Computed values

* HfTi₂Cu₄Si₄ (space group Imm2, No. 44), (010) biaxial strain, ε = +1%: CHGNet 0.3.0 (machine-learned potential) E(ε) − E(0) 1.330 meV atom⁻¹, mean in-plane stress σ∥ (positive = tensile) 1.490 GPa
* Ni₂AgS₄ (space group P2/m, No. 10), (001) in-plane biaxial strain of -2.4%, no out-of-plane cell relaxation: DFT (r2SCAN) (remark: doubtful) E(ε) − E(0) 13.47 meV atom⁻¹
* Ba5SSe4 (space group Immm), +1.6% uniaxial strain along [010]: DFT (r2SCAN) E(ε) − E(0) 2.288 meV atom⁻¹, longitudinal stress in uniaxial tension (+) or compression (−) 1.234 GPa
* FeSi-type PtAl, +1.2% axial strain in the [111] direction: MEAM (force field) E(ε) − E(0) 0.974 meV atom⁻¹, longitudinal stress in uniaxial tension (+) or compression (−) 1.736 GPa
* Cd₂Hg₂S₃Se (space group Pm, No. 6), (010) biaxial strain, ε = -1.5%: DFT-LDA E(ε) − E(0) 2.554 meV atom⁻¹, mean in-plane stress σ∥ (positive = tensile) -1.059 GPa
* Nb₄P₅ (space group I4/m, No. 87), (001) in-plane biaxial strain of +1%, no out-of-plane cell relaxation: PET-OMat-S (machine-learned potential) E(ε) − E(0) 2.775 meV atom⁻¹, mean in-plane stress σ∥ (positive = tensile) 2.493 GPa
* eta-AuSn₄ (space group Ccce, No. 68), (001) biaxial strain, ε = +2%: PET-MAD-S 1.6 (machine-learned potential) E(ε) − E(0) 4.664 meV atom⁻¹, mean in-plane stress σ∥ (positive = tensile) 1.412 GPa
* TiSi₂C₃ (space group P3m1, No. 156), [0001] axis strained by -3%, remaining dimensions unchanged: PET-OMat-S (machine-learned potential) E(ε) − E(0) 13.32 meV atom⁻¹, longitudinal stress in uniaxial tension (+) or compression (−) -12.58 GPa
* wurtzite boron phosphide (space group P6₃mc, No. 186), (112̄0) biaxial strain, ε = +0.75%: DFT-LDA E(ε) − E(0) 1.780 meV atom⁻¹, mean in-plane stress σ∥ (positive = tensile) 3.434 GPa
* TiV₃C₃ (space group R3m, No. 160), (0001) biaxial strain, ε = +1.5%: CHGNet 0.3.0 (machine-learned potential) E(ε) − E(0) 4.617 meV atom⁻¹, mean in-plane stress σ∥ (positive = tensile) 4.556 GPa
* Zr2N2Se (space group P63/mmc), -1% biaxial strain in the (0001) plane: PET-OMAD-S+D3(BJ) (machine-learned potential) E(ε) − E(0) 3.401 meV atom⁻¹, mean in-plane stress σ∥ (positive = tensile) -3.834 GPa
* tetragonal rutile tin dioxide, -3% axial strain in the [110] direction: rigid-ion Morse (force field) E(ε) − E(0) 14.01 meV atom⁻¹, longitudinal stress in uniaxial tension (+) or compression (−) -12.85 GPa
* NiCu₂ (space group P3̄m1, No. 164), [112̄0] axis strained by +2.25%, remaining dimensions unchanged: CHGNet 0.3.0 (machine-learned potential) E(ε) − E(0) 4.261 meV atom⁻¹, longitudinal stress in uniaxial tension (+) or compression (−) 5.050 GPa
* ordered Mg₀.₂Cd₀.₈O (space group I4/m, No. 87), (100) biaxial strain, ε = +2%: SevenNet-0 (machine-learned potential) E(ε) − E(0) 5.109 meV atom⁻¹, mean in-plane stress σ∥ (positive = tensile) 3.072 GPa
* gallium (Ga) (space group R3̄m, No. 166), (0001) biaxial strain, ε = -1.5%: BEEF-vdW (remark: doubtful) E(ε) − E(0) 3.080 meV atom⁻¹
* Ga₃AlPAs₃ (space group Pmm2, No. 25), (001) in-plane biaxial strain of +3%, no out-of-plane cell relaxation: DFT (r2SCAN) E(ε) − E(0) 20.53 meV atom⁻¹, mean in-plane stress σ∥ (positive = tensile) 4.634 GPa